[r²SCAN] monoclinic intermetallic Sr3Zn4Al2 (C2/m, no. 12): elastic stiffness constant C46 = -6.6 GPa